Sr7Ag2Al6F34 (C2/m) / DFT-r2SCAN / electron effective mass along c 0.79 m_0 / electron effective mass perpendicular to the bc plane 1.4 m_0 / electron effective mass me* along the b direction 1.5 m_0
Fr2ScF5 (P4/mmm) / DFT-r2SCAN / electron eff. mass (ab plane) 0.50 m_0 / electron effective mass along c 0.70 m_0